Calculated properties

DFT (r2SCAN) predicts that Eu5Ta4O15 (P-3m1) has a transport spin polarization of 72 %.
DFT (r2SCAN) gives Sr2IrO4 (I4/mmm) a transport spin polarization of -88 %.